DFT results

Compound, Symmetry, Theory, Result
RbGeBi, P63mc, PET-OMAD-S (machine-learned potential), unit cell volume (Z = 2) 213.9 Å³
Li2Ba6Zn, Fmmm, LDA, unit cell volume 1454 Å³; number of formula units Z 4
WNbP2Br2, P-6m2, rev-vdW-DF2, unit cell volume 116.1 Å³; number of atoms in the cell 6
Cs4TeSe, P4/mmm, PBEsol, unit cell volume 312.6 Å³; number of atoms in the cell 6
tetragonal Au1 Y2 Zn1, P4/mmm, rMS-RPBEl, unit cell volume (Z = 1) 92.27 Å³
monoclinic Cu1 Ga1 S1 Te1, Cc, PET-MAD-S 1.6 (machine-learned potential), unit cell volume (Z = 4) 362.5 Å³
monoclinic Al2 Ga1 In3 P6, C2/m, MS-B86bl, unit cell volume 446.0 Å³; number of formula units Z 2
monoclinic As1 La2 Pt2 Sb1, C2/m, MACE-MPA-0 (machine-learned potential), unit cell volume 588.3 Å³; number of formula units Z 4; volume per atom 24.51 Å³
orthorhombic Co1 Mo1 Pt2, Cmcm, EAM (force field), unit cell volume (16 atoms) 228.7 Å³; volume per atom 14.29 Å³
trigonal C1 Ga1 N1 V3, P-3m1, r²SCAN, unit cell volume 130.6 Å³; number of formula units Z 2
InGaN2, P-4m2, PBEsol, unit cell volume (4 atoms) 53.25 Å³
orthorhombic O4 Si1 Sn1, Cmmm, PET-OMat-S (machine-learned potential), unit cell volume 122.6 Å³; number of formula units Z 2